Q: What does r2SCAN give for NiCo4VS8 [R3m]?
A: The shear modulus is 65.2 GPa, the Young's modulus is 166 GPa, the Poisson ratio is 0.28, the D_calc is 4.75 g/cm^3, the inverse volume compressibility is 123 GPa and the Ranganathan–Ostoja-Starzewski anisotropy index is 0.03.

Q: What does r2SCAN give for Ti5VZn4 [P4/mmm]?
A: The shear modulus is 56.8 GPa, the Young's modulus is 148 GPa, the Poisson ratio is 0.30, the D_calc is 5.95 g/cm^3, the inverse volume compressibility is 124 GPa and the Ranganathan–Ostoja-Starzewski anisotropy index is 2.8.

Q: What does r2SCAN+U give for Cr2MnNiO6 [R3]?
A: The shear modulus is 119 GPa, the Young's modulus is 303 GPa, the Poisson ratio is 0.27, the D_calc is 5.41 g/cm^3, the inverse volume compressibility is 224 GPa and the Ranganathan–Ostoja-Starzewski anisotropy index is 0.06.

Q: What does r2SCAN give for Sc4CoZn [F-43m]?
A: The shear modulus is 27.2 GPa, the Young's modulus is 72.8 GPa, the Poisson ratio is 0.34, the D_calc is 4.34 g/cm^3, the inverse volume compressibility is 74.7 GPa and the Ranganathan–Ostoja-Starzewski anisotropy index is 0.08.

Q: What does r2SCAN+U give for FeO6TaTi [Fdd2]?
A: The shear modulus is 56 GPa and the Young's modulus is 154 GPa.

Q: What does r2SCAN give for Ca2IrRh3 [R-3m]?
A: The shear modulus is 57.5 GPa, the Young's modulus is 153 GPa, the Poisson ratio is 0.33, the D_calc is 9.11 g/cm^3, the inverse volume compressibility is 146 GPa and the Ranganathan–Ostoja-Starzewski anisotropy index is 0.20.

Q: What does r2SCAN+U give for Sr3Co2TaO9 [C2]?
A: The shear modulus is 75.5 GPa, the Young's modulus is 193 GPa, the Poisson ratio is 0.28, the D_calc is 6.45 g/cm^3, the inverse volume compressibility is 143 GPa and the Ranganathan–Ostoja-Starzewski anisotropy index is 0.39.

Task: estimate the r2SCAN+rVV10 result for Pt3Se4 [R-3m].
Answer: shear modulus 35.6 GPa, Young's modulus 91.0 GPa, Poisson ratio 0.28, D_calc 10.7 g/cm^3, inverse volume compressibility 57.3 GPa and Ranganathan–Ostoja-Starzewski anisotropy index 1.8

Task: estimate the r2SCAN+rVV10 result for BiCo2InNb2 [I-42d].
Answer: shear modulus 74 GPa and Young's modulus 192 GPa

Q: What does r2SCAN give for B4IrW [P-6m2]?
A: The shear modulus is 194 GPa, the Young's modulus is 482 GPa, the Poisson ratio is 0.25, the D_calc is 12.4 g/cm^3, the inverse volume compressibility is 308 GPa and the Ranganathan–Ostoja-Starzewski anisotropy index is 0.53.

Task: estimate the r2SCAN result for AlAuMn [P63/mmc].
Answer: shear modulus 55.5 GPa, Young's modulus 144 GPa, Poisson ratio 0.30, D_calc 9.74 g/cm^3, inverse volume compressibility 118 GPa and Ranganathan–Ostoja-Starzewski anisotropy index 0.26

Q: What does r2SCAN+rVV10 give for AsBaRh [P213]?
A: The shear modulus is 24 GPa and the Young's modulus is 67 GPa.

Task: estimate the r2SCAN result for La2MnIr3 [R-3m].
Answer: shear modulus 46.0 GPa, Young's modulus 125 GPa, Poisson ratio 0.36, D_calc 13.2 g/cm^3, inverse volume compressibility 143 GPa and Ranganathan–Ostoja-Starzewski anisotropy index 1.1

Task: estimate the r2SCAN result for K2MgMo2O8·2H2O [P-1].
Answer: shear modulus 19.4 GPa, Young's modulus 49.6 GPa, Poisson ratio 0.28, D_calc 3.05 g/cm^3, inverse volume compressibility 36.3 GPa and Ranganathan–Ostoja-Starzewski anisotropy index 1.4
Experiment gives K2MgMo2O8·2H2O (P-1) a density of 3.037 g/cm³ (triclinic, X-ray density, X-ray powder diffraction).

Task: estimate the r2SCAN result for Ca2Ni3Rh [R-3m].
Answer: shear modulus 50.1 GPa, Young's modulus 131 GPa, Poisson ratio 0.30, D_calc 6.36 g/cm^3, inverse volume compressibility 110 GPa and Ranganathan–Ostoja-Starzewski anisotropy index 0.19

Task: estimate the r2SCAN result for CuHfNi4 [F-43m].
Answer: shear modulus 94.2 GPa, Young's modulus 245 GPa, Poisson ratio 0.30, D_calc 10.8 g/cm^3, inverse volume compressibility 202 GPa and Ranganathan–Ostoja-Starzewski anisotropy index 0.07

Task: estimate the r2SCAN result for AlInTi2 [P4/mmm].
Answer: shear modulus 71.1 GPa, Young's modulus 175 GPa, Poisson ratio 0.23, D_calc 5.64 g/cm^3, inverse volume compressibility 108 GPa and Ranganathan–Ostoja-Starzewski anisotropy index 0.41

Task: estimate the r2SCAN result for CuHg2InS4 [Pmn21].
Answer: shear modulus 19.8 GPa, Young's modulus 53.9 GPa, Poisson ratio 0.36, D_calc 6.24 g/cm^3, inverse volume compressibility 64.2 GPa and Ranganathan–Ostoja-Starzewski anisotropy index 0.30

Q: What does r2SCAN give for AgGeP3Si [Cm]?
A: The shear modulus is 42 GPa and the Young's modulus is 107 GPa.

Q: What does r2SCAN give for Fe4SnTi [F-43m]?
A: The shear modulus is 82.5 GPa, the Young's modulus is 208 GPa, the Poisson ratio is 0.26, the D_calc is 7.81 g/cm^3, the inverse volume compressibility is 143 GPa and the Ranganathan–Ostoja-Starzewski anisotropy index is 0.18.

Task: estimate the r2SCAN result for Ba3Ge4Mg7 [C2/m].
Answer: shear modulus 28.1 GPa, Young's modulus 68.1 GPa, Poisson ratio 0.21, D_calc 3.96 g/cm^3, inverse volume compressibility 38.2 GPa and Ranganathan–Ostoja-Starzewski anisotropy index 0.97

Task: estimate the r2SCAN+U result for CaFe2O4 [Fd-3m].
Answer: shear modulus 39 GPa and Young's modulus 108 GPa

Task: estimate the r2SCAN result for B4Mn2W [Immm].
Answer: shear modulus 210 GPa and Young's modulus 502 GPa

Task: estimate the r2SCAN result for MnRh5Se8 [F-43m].
Answer: shear modulus 34.3 GPa, Young's modulus 91.8 GPa, Poisson ratio 0.34, D_calc 7.04 g/cm^3, inverse volume compressibility 93.5 GPa and Ranganathan–Ostoja-Starzewski anisotropy index 0.01

Task: estimate the r2SCAN result for ZrCrAl6 [P4/mmm].
Answer: shear modulus 89.7 GPa, Young's modulus 210 GPa, Poisson ratio 0.17, D_calc 3.94 g/cm^3, inverse volume compressibility 105 GPa and Ranganathan–Ostoja-Starzewski anisotropy index 0.28

Task: estimate the r2SCAN result for Co2HfIr2TiZn2 [P-4m2].
Answer: shear modulus 69.3 GPa, Young's modulus 185 GPa, Poisson ratio 0.33, D_calc 12.8 g/cm^3, inverse volume compressibility 185 GPa and Ranganathan–Ostoja-Starzewski anisotropy index 1.8

Task: estimate the r2SCAN result for Al5As3S3 [Pmm2].
Answer: shear modulus 30 GPa and Young's modulus 75 GPa

Q: What does r2SCAN give for LaNi3CuAl [P2/m]?
A: The shear modulus is 50.2 GPa, the Young's modulus is 133 GPa, the Poisson ratio is 0.32, the D_calc is 7.46 g/cm^3, the inverse volume compressibility is 123 GPa and the Ranganathan–Ostoja-Starzewski anisotropy index is 0.27.

Q: What does r2SCAN give for Li2O3Ta [Fddd]?
A: The shear modulus is 72.7 GPa, the Young's modulus is 182 GPa, the Poisson ratio is 0.25, the D_calc is 7.05 g/cm^3, the inverse volume compressibility is 118 GPa and the Ranganathan–Ostoja-Starzewski anisotropy index is 1.0.

Task: estimate the r2SCAN result for OSn3Zr5 [P63/mcm].
Answer: shear modulus 67 GPa and Young's modulus 172 GPa

Q: What does r2SCAN give for Ag4Bi2O5 [Pnna]?
A: The shear modulus is 18.3 GPa, the Young's modulus is 47.8 GPa, the Poisson ratio is 0.31, the D_calc is 8.48 g/cm^3, the inverse volume compressibility is 39.4 GPa and the Ranganathan–Ostoja-Starzewski anisotropy index is 0.77.

Task: estimate the r2SCAN result for Ba2NbO6Pd [Fm-3m].
Answer: shear modulus 26.6 GPa, Young's modulus 75.6 GPa, Poisson ratio 0.42, D_calc 6.89 g/cm^3, inverse volume compressibility 156 GPa and Ranganathan–Ostoja-Starzewski anisotropy index 44